Computed values

r2SCAN meta-GGA run on WPd2Cu [P4/mmm] finished: bare Drude plasma energy = 6.02 eV, lowest bare plasma energy over all polarisations = 5.58 eV, lowest plasmon excitation energy = 22.70 eV, plasmonic quality factor −ε1/ε2 at 633 nm = 0.03, percentage of solar radiation absorbed by an opaque slab = 35 %, visible light transmission (VLT) through a 10 nm film = 17 %
LDA+SOC run on hexagonal Mn3Ge [P63/mmc] finished: magnetization M = 1.4 μ_B/atom [experiment: Mn3Ge (D0_22, I4/mmm): saturation moment per atom = 0.23 μB (298 K, composition Mn3.4Ge)]
DD-RSH-CAM run on CaP2O6 [C2/c] finished: calculated DD-RSH-CAM band gap = 10.62 eV
HSEsol run on ordered Sr0.5Ca0.5PbTe2 [Imma], ordered, space group Imma, 62% unlike pairs (remark: doubtful: it includes the strain energy of another functional's geometry) finished: total energy with respect to the P2/m-ordered phase = -7.324 meV atom⁻¹
r2SCAN meta-GGA run on Ti4N3(201) surface [Cmmm] finished: workfunction = 3.0 eV
HSE06 hybrid DFT run on Cd3AsCl3 [Pnma] finished: calculated band gap = 2.5 eV
r2SCAN meta-GGA run on YSi0.25Co0.75 [Cmcm], substitutionally disordered alloy finished: average NN distance d(Si–Si) = 2.40 Å, mean nearest-neighbour Si–Co distance = 2.38 Å, average NN distance d(Co–Co) = 2.24 Å
r2SCAN meta-GGA run on Zr5RuRh2 [Pbam] finished: mean Bader atomic volume of zirconium = 15.6 Å3, mean Bader atomic volume of ruthenium = 23.4 Å3, mean Bader atomic volume of rhodium = 24.1 Å3
r2SCAN meta-GGA run on Cu2SiS3 [Fdd2] finished: phonon free energy Fph(50 K) = 45 meV atom⁻¹, phonon free energy Fph(100 K) = 41 meV atom⁻¹, phonon free energy Fph(200 K) = 26 meV atom⁻¹, phonon free energy Fph(298 K) = 2 meV atom⁻¹, phonon free energy Fph(600 K) = -113 meV atom⁻¹, phonon free energy Fph(1000 K) = -324 meV atom⁻¹
HSE06 hybrid DFT run on Au4Cu3Hg [I4/mmm] finished: cell volume per atom = 16 A^3/atom
r2SCAN+U run on Ba4Mn2O7 [Cmce], T/K = 600 finished: median mean free path (MFP) of heat-conducting phonons = 25 nm, median velocity of the phonons responsible for heat conduction = 2.6 km s⁻¹, median heat-carrier lifetime = 7.6 ps
r2SCAN+rVV10 run on InGaAs2(112) [P-4m2] [zincblende (110)]/MgBr2(0001) [P-3m1] finished: ideal work of separation (W_sep) = 0.176 J m⁻², shortest film–substrate distance = 3.61 Å, interface dipole = 0.125 eV
r2SCAN meta-GGA run on Yb2HgO4 [C2/m] finished: mean Bader atomic volume of ytterbium = 12.2 Å3, mean Bader atomic volume of mercury = 21.4 Å3, mean Bader atomic volume of oxygen = 13.3 Å3
r2SCAN+rVV10 run on Pb2HfNbO6 [P4/mmm] (remark: doubtful) finished: D(E) averaged from about 0.2 eV below to about 0.2 eV above EF = 0.422 states/eV per atom
HSE06 hybrid DFT run on Li2O [Pnma], Ag substituting for Li (3-fold site), 1 in 32 finished: calculated largest Eg near the Fermi energy = 5.376 eV, calculated electronic gap between occupied and empty levels = 5.376 eV [experiment: undoped Li2O (Fm-3m): band gap = 8.0 eV (single crystal)]
r2SCAN meta-GGA run on Ti6ZnAl2 [C2/m] finished: Ti–Zn nearest-neighbor distance = 2.68 Å, Ti–Al nearest-neighbor distance = 2.75 Å, nearest-neighbour Ti–Ti distance = 2.76 Å